Simulation summary

r2SCAN meta-GGA predicts that Pd9Fe2Sc (space group P4/mmm) has a net spin moment of 0.73 μB per atom. r2SCAN+rVV10 gives Rb2SnBr2Cl4 (space group I4/mmm) a hole effective mass in the ab plane of 2.4 m_e and a hole effective mass along [001] of 0.94 m_e. r2SCAN with HSE06 band edges predicts that F_O in CuBO2 (space group I-42d) has a (1+/0) thermodynamic transition level above the valence band edge of 2.36 eV, a (1+/0) thermodynamic transition level below the conduction band edge of 0.54 eV, a (0/1−) thermodynamic transition level above the valence band edge of 2.40 eV and a (0/1−) thermodynamic transition level below the conduction band edge of 0.50 eV. HSE06 hybrid DFT predicts that potassium dithionate (space group P321) has a theoretical E_gap of 7.01 eV. r2SCAN+rVV10 predicts that C13H14N4OS (space group P2_1) has a shortest C–H distance of 1.08 Å, a shortest C–O distance of 1.24 Å, a shortest C–N distance of 1.33 Å, a NN C–C separation of 1.37 Å and a shortest C–S distance of 1.71 Å. r2SCAN+U+rVV10 shifted to the HSE06 gap predicts that Cs2WBr2Cl4 (space group I4/mmm) has a refractive index perpendicular to the c axis at 589 nm of 2.01 and a refractive index n in the crystallographic c direction at λ = 589 nm of 1.99. r2SCAN meta-GGA predicts that NbRh2Ir (space group P4/mmm) has a mean atomic volume of 14.6 Å³ per atom. DFT-LDA gives Co3Ti5 (space group P4/mmm) (3 GPa) (remark: doubtful: the result may owe much to the strain of another method's geometry) a net spin moment of 0.03 μB per atom. r2SCAN meta-GGA predicts that Ni3Ge2S2 (space group R-3m) has a shortest Ni–S distance of 2.14 Å, a shortest Ni–Ge distance of 2.57 Å and a shortest Ge–S distance of 2.64 Å. r2SCAN meta-GGA predicts that BaNiSn3 (space group I4mm) has an average on-site harmonic force constant for barium of 71 N/m, an average on-site harmonic force constant for nickel of 94 N/m and an average on-site harmonic force constant for tin of 87 N/m. r2SCAN meta-GGA predicts that Sc5Ge2Sb2 (space group Cmce) has a net spin moment of 0.07 μB per atom. r2SCAN meta-GGA predicts that Zn2CdLiF8 (space group C2/m) has a mean atomic volume of 11.9 Å³ per atom. HSE06 hybrid DFT gives NiTeO4 (space group P2/m) a theoretical E_gap of 2.60 eV. r2SCAN meta-GGA predicts that NbOsRbO6 (space group Cm) has a hole effective mass at 10° from the c axis of 0.68 m_e, an effective hole mass along a direction tilted 10° from the normal to the b–c plane of 7.9 m_e and a b-axis hole mass mh,b of 10 m_e. rVV10 predicts that C7H5F2NO (space group P21) (at 2 GPa) has a lowest zone-centre optic mode frequency (negative when imaginary) of 67.47 cm-1. r2SCAN + spin-orbit coupling predicts that p-type conduction in BaP3 (space group C2/m) (remark: The undoped crystal's own electrons and holes change the coefficient by 10 μV/K or more up to 10¹⁸ per cm³ at 600 K and up to 10¹⁹ at 900 K, and the second set's often at heavier doping and lower temperature too. Those values, of which some even have their sign reversed, hang on the gap, and on giving electrons and holes the same relaxation time. r2SCAN usually makes a gap too narrow. HSE06 gives these bands a gap of 1.16 eV) has a Seebeck coefficient S at T = 600 K and doping concentration 1e+18 cm⁻³ of 694 uV/K, a Seebeck coefficient S at T = 600 K and doping concentration 1e+19 cm⁻³ of 515 uV/K, a Seebeck coefficient S at T = 600 K and doping concentration 1e+20 cm⁻³ of 321 uV/K and a Seebeck coefficient S at T = 600 K and doping concentration 1e+21 cm⁻³ of 146 uV/K. a dielectric-dependent hybrid + spin-orbit coupling gives CaSn0.75Ge0.25O3/PbTiO3 on SrTiO3(001) a band offset VBM(first layer) − VBM(second layer) of -1.735 eV, a theoretical energy gap of the first layer of 4.736 eV and a theoretical energy gap of the second layer of 2.410 eV. DFT (PBEsol) gives Zn3HgBe2O6 (space group P3m1) a lowest zone-centre optic mode frequency (negative when imaginary) of 18.57 cm-1. r2SCAN meta-GGA predicts that Mn4WNb3 (space group Pmmm) has an average interband ε₂ between 800 and 2500 nm of 24. HSEsol gives BiPtBaK (space group Ama2) a mean atomic volume of 33.3 Å³ per atom. r2SCAN meta-GGA gives Ni2Lu Laves phase (space group Fd-3m) a formation energy of -0.46 eV/atom. DFT (PBEsol) predicts that AlTiZnGa (space group Pmmm) has a bulk modulus K of 118 GPa. HSE06 hybrid DFT predicts that Ti_Zr (13-fold site) in FeZr6Sb2 (space group P-62m) (5.56% Ti doping) has a density of electronic states g(E) within roughly 0.4 eV on either side of the Fermi level of 0.669 states/eV per atom. RPA@r2SCAN gives SnNi6Sb (space group P-6m2) ((1,1) superlattice) a formation energy of -0.17 eV/atom.